Calculated properties

| Compound | Symmetry | Functional | Remark | Result |
|---|---|---|---|---|
| DyWO4Cl | C2/m | DFT-r2SCAN | 4f levels left out | E_above_hull 0.0 meV/atom; density ρ 6.11 g/cm^3; ΔHf (incl. SOC) -2.836 eV per atom |
| orthorhombic CuScSnSe2S | Cmcm, #63 | DFT-r2SCAN | - | E_above_hull 61 meV/atom; crystal binding energy relative to isolated atoms 4.22 eV per atom; density ρ 5.53 g/cm^3; ΔHf (incl. SOC) -1.020 eV per atom |
| trigonal Tl2TcF6 | P-3m1, #164 | DFT-r2SCAN | - | E_above_hull 0.0 meV/atom; crystal binding energy relative to isolated atoms 4.08 eV per atom; density ρ 6.95 g/cm^3; ΔHf (incl. SOC) -2.288 eV per atom |
| monoclinic LiNb3O8 | P2_1/c, #14 | DFT-r2SCAN | - | E_above_hull 0.0 meV/atom; crystal binding energy relative to isolated atoms 6.50 eV per atom; density ρ 4.99 g/cm^3 |
| CsLiNpBr6 | P-31c | r2SCAN+U | - | E_above_hull 30 meV/atom; density ρ 3.91 g/cm^3 |
| triclinic ReH6Cl12 | P-1, #2 | r2SCAN+rVV10 | - | E_above_hull 21 meV/atom; crystal binding energy relative to isolated atoms 2.66 eV per atom; density ρ 2.60 g/cm^3; ΔHf (incl. SOC) -0.675 eV per atom |
| monoclinic Cu2FeO4 | Pm, #6 | r2SCAN+U | - | E_above_hull 110 meV/atom; density ρ 5.72 g/cm^3 |
| orthorhombic Sr2ScAlS5 | Cmc2_1, #36 | DFT-r2SCAN | - | E_above_hull 12 meV/atom; crystal binding energy relative to isolated atoms 4.98 eV per atom; density ρ 3.28 g/cm^3 |
| tetragonal Ba2In2O5 | I-42m, #121 | DFT-r2SCAN | - | E_above_hull 71 meV/atom; crystal binding energy relative to isolated atoms 4.81 eV per atom; density ρ 6.20 g/cm^3 |
| trigonal NiGa2Se4 | P-3m1, #164 | r2SCAN+rVV10 | - | E_above_hull 0.0 meV/atom; crystal binding energy relative to isolated atoms 3.72 eV per atom; density ρ 5.42 g/cm^3 |
| RbLuSe4 | P4/nbm | r2SCAN+rVV10 | - | E_above_hull 8 meV/atom; crystal binding energy relative to isolated atoms 4.01 eV per atom; density ρ 5.93 g/cm^3 |
| rhombohedral Sc3MoO6 | R-3, #148 | r2SCAN+U | - | E_above_hull 18 meV/atom; density ρ 4.50 g/cm^3 |
| triclinic C15H10N4O2 | P-1, #2 | r2SCAN+rVV10 | - | E_above_hull 234 meV/atom; crystal binding energy relative to isolated atoms 5.38 eV per atom; density ρ 1.61 g/cm^3 |
| K2NiZr2F12·6H2O | P21/c | r2SCAN+U | - | E_above_hull 0.0 meV/atom; density ρ 2.83 g/cm^3 |
| triclinic C10H14Br2ClN | P-1, #2 | r2SCAN+rVV10 | - | E_above_hull 129 meV/atom; crystal binding energy relative to isolated atoms 4.40 eV per atom; density ρ 1.94 g/cm^3 |
| monoclinic Rb2Ag2US4 | C2/m, #12 | r2SCAN+rVV10 | - | E_above_hull 0.0 meV/atom; crystal binding energy relative to isolated atoms 4.16 eV per atom; density ρ 5.51 g/cm^3; ΔHf (incl. SOC) -1.227 eV per atom |
| orthorhombic RbCu2VS4 | Ama2, #40 | DFT-r2SCAN | - | E_above_hull 0.0 meV/atom; crystal binding energy relative to isolated atoms 4.11 eV per atom; density ρ 3.54 g/cm^3 |
| triclinic C38H36 | P-1, #2 | r2SCAN+rVV10 | - | E_above_hull 170 meV/atom; crystal binding energy relative to isolated atoms 5.08 eV per atom; density ρ 1.23 g/cm^3 |
| monoclinic AlTaW2O8 | P2/c, #13 | r2SCAN+U | - | E_above_hull 53 meV/atom; density ρ 8.96 g/cm^3 |
| tetragonal Ca2Cu3O4Br2 | I4/mmm, #139 | r2SCAN+U | - | E_above_hull 22 meV/atom; density ρ 4.44 g/cm^3 |
| C15H13FN2O | C2 | r2SCAN+rVV10 | - | E_above_hull 225 meV/atom; crystal binding energy relative to isolated atoms 5.12 eV per atom; density ρ 1.41 g/cm^3 |
| monoclinic K2Zn2Te2S | C2/m, #12 | r2SCAN+rVV10 | - | E_above_hull 39 meV/atom; crystal binding energy relative to isolated atoms 2.87 eV per atom; density ρ 4.07 g/cm^3; ΔHf (incl. SOC) -0.969 eV per atom |
| MgFeSiO4 olivine | - | r2SCAN+U | - | E_above_hull 0.0 meV/atom; density ρ 3.81 g/cm^3 |
| trigonal Rb3LiCo2Br8 | P-3m1, #164 | r2SCAN+U+rVV10 | - | E_above_hull 34 meV/atom; density ρ 3.75 g/cm^3 |